Computed values

## rhombohedral aluminium fluoride (AlF3)
DFT-PBEsol results
coefficient of linear expansion at room temperature averaged over the three principal axes: 20.12 10⁻⁶/K
basal-plane linear expansion coefficient α⊥ at room temperature: 28.84 10⁻⁶/K
linear thermal expansion coefficient parallel to the c axis at room temperature: 2.671 10⁻⁶/K
macroscopic Grüneisen parameter at room temperature: 0.702
isobaric heat capacity Cp at room temperature: 75.88 J/(mol K)
S at 298.15 K: 68.60 J/(mol K)
expt.: heat capacity 75.1 J/(mol K) (298 K), standard entropy 66.44 J/(mol K) (298 K)

## Cu2Ti3 (space group P4/nmm)
r2SCAN, harmonic, at constant volume results
isochoric heat capacity at 298 K from r2SCAN harmonic lattice dynamics: 115.5 J/(mol K)

## Ti2AgAl3 (space group Cmmm), +0.75% biaxial strain in the (010) plane
PBEsol+DMFT results
γel: 8.676 mJ/(mol K²)

## CdRhGd4 (space group F-43m)
DFT-r2SCAN results
energy above hull (E_hull): 0.0 meV/atom
atomisation energy per atom: 4.23 eV per atom
Fermi-level density of states: 0.55 per eV per atom
unrenormalized Sommerfeld coefficient γ0: 7.74 mJ/(mol K²)
ρ_calc: 8.69 g/cm³